Task: estimate the r2SCAN with spin–orbit coupling result for holes in CsH5P2O6 in C2/c (remark: The holes are so heavy that they may hop rather than move in bands, which the calculation assumes).
Answer: max. power factor/τ (T = 300 K) 7.3 ×10¹⁰ W/(m K² s), max. power factor/τ (T = 600 K) 10 ×10¹⁰ W/(m K² s) and max. power factor/τ (T = 900 K) 11 ×10¹⁰ W/(m K² s)